MnZrS3 (space group P21/m, monoclinic); r2SCAN (remark: other calculations of this phase find no net moment); magnetic moment per formula unit: 5.0 μB
Hg2SiO4 (space group Fddd, orthorhombic); r2SCAN+rVV10; total magnetic moment per formula unit: 0.00 μB